Calculated properties

SrAg5 (11-21) [P6/mmm] on Lu2O3 (100) [Ia-3] by r²SCAN+rVV10 (remark: this method failed a lab check: work of separation) -> interfacial work of separation 1.63 J/m²
BiCuS2 (100) [Pnma] on Te (10-10) [P3121] by r²SCAN+rVV10 -> interfacial work of separation 0.33 J/m², shortest film–substrate distance 3.21 Å, potential step due to the interface dipole -0.15 eV
rhombohedral CaOsF6 [R-3m, No. 166] by LDA (remark: doubtful: the average over energy may be far from the value at the Fermi level itself, and can even change the other way) -> electronic density of states near the Fermi level (within about 0.2 eV) 0.933 states/eV per atom
CdTa(BF4)F6 [P21/c] by r²SCAN -> V/N 13.2 A^3/atom
cubic V3Ga2N [P4132, No. 213] by r²SCAN -> pressure coefficient dω/dp of the highest optical phonon 5.1 cm-1/GPa, Grueneisen coefficient of the highest-lying vibrational mode 1.78, minimum mode Grüneisen parameter for frequencies at or above 50 cm-1 1.2, B0 214 GPa
MgS/GaAs0.9375P0.0625 on GaAs(110) by HSE06 with spin–orbit coupling -> valence-band edge of MgS above that of GaAs0.9375P0.0625 -2.670 eV, theoretical band gap of MgS 4.532 eV, theoretical band gap of GaAs0.9375P0.0625 1.349 eV
monoclinic Ca2Mg2SiGe [Cm, No. 8] by GGA-PBEsol -> energy relative to the Pmc21 ordering 0.078 meV atom⁻¹
tetragonal Sc2Mg2CuAuZn2 [P-4m2, No. 115] by r²SCAN -> modulus of elasticity in shear 42.7 GPa, Young's modulus of elasticity 110 GPa, ν 0.28, volumetric mass density 6.36 g/cc, B 84.8 GPa, universal anisotropy 1.6
hexagonal Y2MnGa3 [P63/mmc, No. 194] by r²SCAN -> Y local moment -0.06 Bohr magnetons, Mn local moment 3.73 Bohr magnetons, Ga local moment -0.04 Bohr magnetons
delafossite AgInO2 [R-3m] by GGA-PBEsol -> c44 11.26 GPa, Poisson's ratio νH in the Hill approximation 0.383
SrBiO2Br [Cmcm], Br vacancy by DD-RSH-CAM -> (+/0) charge transition level above the VBM 4.05 eV, (+/0) charge transition level below the CBM 1.22 eV
Fe (110) [Im-3m]/ScF3 (110) [Pm-3m] by r²SCAN+rVV10 with HSE06 band edges (remark: this method failed a lab check: a barrier's change between two metals on one substrate) -> electron barrier height 2.32 eV, hole barrier height 6.47 eV
orthorhombic Li4Ca(BO3)2 [Pnnm, No. 58], N dopant on an O site, site 4g at 0.25 0.86 0, in the growth that favours it most by r²SCAN with HSE06 band edges -> formation energy ΔEf with the Fermi level at the center of the bandgap 2.01 eV
tetragonal Sr8Cr3RuO16 [I422, No. 97] by r²SCAN+U -> conduction-band effective mass 33.00 m₀
tetragonal CrPd9Cu2 [P4/mmm, No. 123] by r²SCAN -> average Cr Bader charge 1.04 e, average Pd Bader charge -0.18 e, average Cu Bader charge 0.31 e
hexagonal BaAu2Ga3 [P6/mmm, No. 191] by r²SCAN -> 5p orbital population per Ba atom (occupied states) 6.0, EF-referenced center of mass of the occupied Ba 5p partial DOS -13.48 eV, 5d orbital population per Au atom (occupied states) 9.6, EF-referenced center of mass of the occupied Au 5d partial DOS -4.94 eV, 4s orbital population per Ga atom (occupied states) 1.3, EF-referenced center of mass of the occupied Ga 4s partial DOS -6.20 eV
Ag2P7 [C2/m] by r²SCAN -> distance to the convex hull 4 meV atom⁻¹, crystal binding energy relative to isolated atoms 3.33 eV atom⁻¹, volumetric mass density 3.91 g/cc
monoclinic V2Mn3 [C2/m, No. 12] by r²SCAN -> volumetric mass density 6.45 g/cc, ΔE vs. competing phases 41 meV atom⁻¹, crystal binding energy relative to isolated atoms 3.95 eV atom⁻¹, density of states at the Fermi level 0.61 per eV per atom
rhombohedral Ti2PtN [R-3m, No. 166] by GGA-PBEsol (remark: doubtful) -> intraband plasma frequency ωp (E ∥ c) 2.243 eV
tetragonal Ta8Ag [I4/mmm, No. 139] by r²SCAN -> lowest Γ-point phonon frequency excluding acoustic modes (imaginary reported as negative) 81.19 cm⁻¹
low quartz (silicon(IV) oxide), pair made of a C dopant on an O site and the K interstitial by r²SCAN (remark: C_O–K_i(+2) may not be converged) -> (2+/+) charge transition level above the VBM 0.69 eV
monoclinic GeBr2F10 [P21/c, No. 14], p-type carriers by HSE06 with spin–orbit coupling (remark: The holes are so heavy that they may hop rather than move in bands, which the calculation assumes) -> thermopower at 900 K for a doping level of 1e+18 cm⁻³ 848 μV K⁻¹, thermopower at 900 K for a doping level of 1e+19 cm⁻³ 650 μV K⁻¹, thermopower at 900 K for a doping level of 1e+20 cm⁻³ 451 μV K⁻¹, thermopower at 900 K for a doping level of 1e+21 cm⁻³ 250 μV K⁻¹
SrNbV2O8 [P-3m1] by r²SCAN+U -> electronic density of states at the Fermi level N(EF) 0.15 per eV per atom
rhombohedral BiCr3(BO3)4 [R32, No. 155] by r²SCAN+U -> effective density of states in the valence band at room temperature 2.2e+19 per cm³, ΔE to next VB (same spin) 0.19 eV, energy distance to the opposite-spin VBM 0.82 eV
Sr8Ag2Al [Cm] by r²SCAN -> average Sr Bader charge 0.94 e, average Ag Bader charge -2.41 e, average Al Bader charge -2.69 e
orthorhombic Sr6AgAu5 [Cmmm, No. 65] by r²SCAN -> absorption cross section per particle volume (C_abs/V) for a small sphere immersed in water, 400 to 700 nm 37 μm²/μm³, absorption cross section per particle volume (C_abs/V) for a small sphere immersed in water, 700 to 1350 nm 11 μm²/μm³
trigonal K3Be2PaO6 [P-3m1, No. 164] by HSE -> theoretical minimum direct energy gap 4.48 eV, theoretical E_gap with SO coupling 4.48 eV, theoretical lowest direct bandgap including spin-orbit interaction 4.48 eV
hexagonal Zr3Rh2PtAl3 [P-62m, No. 189] by r²SCAN -> average imaginary part of the interband relative permittivity (800–2500 nm) 26
BaCa(O2)2 [P-1], (110) surface, ending in O over O and BaCa, from the bulk band edges by HSE -> surface EA 0.06 eV
MgMn(CO3)2 [R-3], (10-14) surface, ending in O over O and MgMnC2O2, from the bulk band edges by HSE -> VBM depth below vacuum 7.23 eV
triclinic TeSe3O [P1, No. 1], at 2 GPa by GGA-PBEsol (remark: doubtful) -> hole effective mass (harmonic mean over directions) 0.572 m₀
monoclinic CdPtGeO5 [C2/c, No. 15], F dopant on an O site, site 4e at 0 0.09 0.25, in equilibrium with the phases into which the crystal would decompose by r²SCAN with HSE06 band edges -> formation energy ΔEf with the Fermi level at the center of the bandgap 1.58 eV